{"compound": "NpCdTlCl6", "space_group": "P-31c, trigonal", "method": "r2SCAN+rVV10", "energy offset ΔE to the next same-spin valence band [eV]": 0.00, "energy offset to the valence-band maximum of the other spin channel [eV]": 1.90}